hexagonal GaN(10-10)/trigonal La<sub>2</sub>O<sub>2</sub>Se(01-11) interface | r2SCAN+rVV10 | work of separation: 1.04 J/m² | shortest distance across: 1.86 Å | interface dipole: 0.62 eV
I8 K2 Sn3 [C2/m, No. 12], 119Sn Mössbauer spectrum | r2SCAN+rVV10 | mean isomer shift against CaSnO3 or SnO2: 4.05 mm/s
La1 Mg1 Pt4 [F-43m, No. 216] | r²SCAN | superconducting temperature at other mu star (0.10): 1.0 K | superconducting temperature at other mu star (0.16): 0.37 K
Mg2Rh4GaSn [P4/mmm] | r²SCAN | electrons per atom (filled shells, Rh 4d): 8.6 | band centre from the Fermi level (filled shells, Rh 4d): -2.51 eV | electrons per atom (filled shells, Ga 4s): 1.2 | band centre from the Fermi level (filled shells, Ga 4s): -7.32 eV | electrons per atom (filled shells, Ga 4p): 2.4 | band centre from the Fermi level (filled shells, Ga 4p): -3.67 eV
Ag2 In1 Zr1 [P2/m, No. 10] | BEEF-vdW | density of states within about 0.2 eV of the Fermi level: 0.504 states/eV per atom | mean Fermi velocity: 4.997 10⁵ m/s
Ag2 Ba2 Pt1 [C2/m, No. 12] | r²SCAN | calculated band gap: 0.00 eV
B2 Be1 Na2 O5 [C2/c, No. 15] | r²SCAN | hole mass (at 4° from the normal to the bc plane): 4.6 m_e | hole mass (along b): 11 m_e | hole mass (at 4° from c): 20 m_e
Ba3 N6 Si2 Sr2 [C2/c, No. 15], at 300 kelvin | r²SCAN | lattice thermal conductivity within one 100 nm grain (a): 1.9 W/(m K) | lattice thermal conductivity within one 100 nm grain (b): 1.5 W/(m K) | lattice thermal conductivity within one 100 nm grain (c): 1.5 W/(m K)
Cu2 O4 Sr1 [I4<sub>1</sub>/a, No. 88], electrons | HSE06 with spin–orbit coupling | Seebeck coefficient at 600 K (doping 1e+18 per cm³): -729 μV/K | Seebeck coefficient at 600 K (doping 1e+19 per cm³): -531 μV/K | Seebeck coefficient at 600 K (doping 1e+20 per cm³): -334 μV/K | Seebeck coefficient at 600 K (doping 1e+21 per cm³): -148 μV/K
Au7 Ti5 [C2/m, No. 12] | MACE-MPA-0 (machine-learned potential) | lowest optical phonon at the zone centre (negative if imaginary): 50.82 cm⁻¹
indium(III) nitride, interstitial indium (In<sub>i</sub>) | HSE06 (remark: further charges may be stable) | transition level above valence band (+3/+2): 0.63 eV | transition level below conduction band (+3/+2): 0.04 eV | transition level above valence band (+2/+1): 0.66 eV | transition level below conduction band (+2/+1): 0.02 eV | transition level above valence band (+1/0): 0.67 eV | transition level below conduction band (+1/0): 0.00 eV
Ba3 O24 Sr5 Ti8 [P4/mmm, No. 123], ε<sub>biax</sub> = +1.5% in the (110) plane | PBEsol | volume: 12.3 Å³/atom
Hf1 Li4 Mn3 S8 [R-3m, No. 166] | r²SCAN | states at Fermi level with spin-orbit coupling: 0.32 per eV per atom | cohesive energy with spin-orbit coupling: 4.19 eV/atom
Cu3 K2 Se3(102) [C2/m, No. 12] | r2SCAN+rVV10 | surface energy: 0.41 J/m2
La2 Nb2 O9 Pb1 [I4/mmm, No. 139], at the lattice parameters of BaLa<sub>2</sub>Nb<sub>2</sub>O<sub>9</sub> | rMS-RPBEl | hole mass (harmonic mean over directions): 1.019 m_e
half-Heusler TiIrSn | r²SCAN (remark: metallic, and in good metals electrons carry most of the heat) | bulk over shear modulus: 3.72 | longitudinal sound speed: 4.59 km/s | transverse sound speed: 2.04 km/s | mean sound speed: 2.31 km/s | Debye temperature: 255 K | minimum lattice thermal conductivity: 0.66 W/(m K)
lanthanum aluminum germanide [I4<sub>1</sub>md, No. 109] | r2SCAN with spin–orbit coupling (remark: The undoped crystal's own electrons and holes change the coefficient by 10 μV/K or more up to 10²⁰ per cm³ at 300 K, up to 10²¹ at 600 K and up to 10²¹ at 900 K, and the second set's often at heavier doping and lower temperature too. Those values, of which some even have their sign reversed, hang on the overlap, and on giving electrons and holes the same relaxation time. r2SCAN can close a real gap. HSE06 gives these bands no gap) | undoped Seebeck coefficient with scattering by density of states (300 K): 18 μV/K | undoped Seebeck coefficient with scattering by density of states (600 K): 13 μV/K | undoped Seebeck coefficient with scattering by density of states (900 K): 9 μV/K
Nb1 Ni6 V1 [Pmm2, No. 25] | r²SCAN | mean Bader charge (Nb): 1.27 e | mean Bader charge (V): 1.17 e | mean Bader charge (Ni): -0.41 e
alpha-beryllia, fluorine–boron complex (F<sub>O</sub>–B<sub>Be</sub>) | HSE06 (remark: B_Be–F_O(-4) can rearrange into a lower defect; B_Be–F_O(-4) may not be converged; B_Be–F_O can rearrange into a lower defect) | binding energy (positive if they attract) (B_Be(-3) + F_O(-1) → B_Be–F_O(-4)): 2.09 eV
MgRhPdSn [F-43m] | r²SCAN | permittivity at 633 nm (ε1): -1.7 | permittivity at 633 nm (ε2): 7.6
Ga4AsP3 [P-43m], As on Ga's site, in the growth that favours it most | r2SCAN with HSE06 band edges | formation energy with Fermi level at valence band top (charge +2): 0.34 eV | formation energy with Fermi level at valence band top (charge +1): 0.92 eV | formation energy with Fermi level at valence band top (charge 0): 1.92 eV | formation energy with Fermi level at valence band top (charge -1): 3.83 eV | formation energy with Fermi level at valence band top (charge -2): 5.80 eV
Ti2V2Au [I4/mmm] | PBEsol | bulk modulus: 165 GPa
Fe1 K1 S1 Se1 [C2, No. 5] | r2SCAN+rVV10 | energy above hull: 3 meV/atom | cohesive energy: 3.87 eV/atom | density: 3.33 g/cm³
rhombohedral tungsten disulphide, interstitial tungsten (W<sub>i</sub>) | r2SCAN+rVV10 with HSE06 band edges (remark: further charges may be stable) | emission width at 300 K (hole capture at charge 0): 0.21 eV
Ge2 Pt3 Si2 [C2/m, No. 12] | HSE06 | calculated band gap: 0.00 eV
Co1 Nb3 O24 P6 [P1, No. 1] | r2SCAN+U | site moments (Co): 3.14 μB
Hf1 Rh2 Ti1 [Cmcm, No. 63] | r²SCAN | plasma frequency: 4.40 eV | rms Fermi velocity: 3.92 ×10⁵ m/s | resistivity times mean free path: 10.8 ×10⁻¹⁶ Ω m² | lowest plasma frequency: 3.96 eV | highest plasma frequency: 4.97 eV | resistivity times mean free path along best axis: 8.36 ×10⁻¹⁶ Ω m²
La4 Te7 Y1 [Cm, No. 8] | r2SCAN+rVV10 | nearest neighbours (Y–Te): 3.03 Å | nearest neighbours (La–Te): 3.13 Å
As2 Se1 Sn1 Zn2 [I-4m2, No. 119] | r²SCAN | density: 5.41 g/cm³ | energy above competing phases: 10 meV/atom | cohesive energy: 2.86 eV/atom
SrBi2O3(TeO3) [R3] | r²SCAN | energy of formation: -1.59 eV/atom
Be1 Ca2 N2 [I4/mmm, No. 139] | r²SCAN | net moment: 0.00 μB/atom
Fe1 O1 Pd1 Te1 [P4/nmm, No. 129] | PBEsol | lattice constant a: 3.867 Å | lattice constant c: 8.293 Å | density: 8.191 g/cm³ | mean distance to the nearest neighbour: 2.332 Å | shortest distance from Pd to its first shell of neighbours: 2.729 Å | longest distance from Pd to its first shell of neighbours: 2.735 Å